Computed values

Q: What does r²SCAN+rVV10 give for CsYGeSe3 [P21/m]?
A: The energy above hull is 24 meV/atom, the cohesive energy is 4.33 eV/atom and the density is 4.56 g/cm³.

Task: estimate the r²SCAN result for NaLu(CO3)2 [C2/c].
Answer: energy above hull 0.0 meV/atom, cohesive energy 6.02 eV/atom and density 4.37 g/cm³

Task: estimate the r²SCAN+U result for CuMoO$_4$ [Cmcm, no. 63].
Answer: energy above hull 43 meV/atom and density 4.82 g/cm³

Task: estimate the r²SCAN result for AgHfTeO$_6$ [C2/c, no. 15].
Answer: energy above hull 80 meV/atom, cohesive energy 4.84 eV/atom, density 7.09 g/cm³ and formation energy with spin-orbit coupling -1.662 eV/atom

Task: estimate the r²SCAN+rVV10 result for Mg3MnTe4 [Pmn21].
Answer: energy above hull 14 meV/atom, cohesive energy 3.27 eV/atom, density 4.03 g/cm³ and formation energy with spin-orbit coupling -0.890 eV/atom

Q: What does r²SCAN+U give for ZnNiVO$_4$ [C222$_1$, no. 20]?
A: The energy above hull is 0.0 meV/atom and the density is 5.47 g/cm³.

Task: estimate the r²SCAN+rVV10 result for Co(SH)S [P2$_1$/m, no. 11].
Answer: energy above hull 48 meV/atom, cohesive energy 3.73 eV/atom and density 3.58 g/cm³

Q: What does r²SCAN give for GdYbV2O8 [I-4m2]?
A: The energy above hull is 3 meV/atom, the cohesive energy is 6.33 eV/atom, the density is 5.82 g/cm³ and the formation energy with spin-orbit coupling is -3.168 eV/atom.

Q: What does r²SCAN give for Li$_4$SnO$_4$ [Cmcm, no. 63]?
A: The energy above hull is 32 meV/atom, the cohesive energy is 4.34 eV/atom, the density is 3.72 g/cm³ and the formation energy with spin-orbit coupling is -2.011 eV/atom.

Task: estimate the r²SCAN+rVV10 result for Cs$_2$AgGdCl$_6$ [Fm$\bar{3}$m, no. 225].
Answer: energy above hull 0.0 meV/atom, cohesive energy 3.90 eV/atom and density 4.06 g/cm³

Task: estimate the r²SCAN+U+rVV10 result for Cs$_3$Tl$_3$CrBr$_8$ [C2/m, no. 12].
Answer: energy above hull 85 meV/atom, density 4.54 g/cm³ and formation energy with spin-orbit coupling -1.295 eV/atom

Task: estimate the r²SCAN+rVV10 result for K$_4$SI$_2$ [I4/mmm, no. 139].
Answer: energy above hull 87 meV/atom, cohesive energy 2.81 eV/atom, density 2.40 g/cm³ and formation energy with spin-orbit coupling -1.417 eV/atom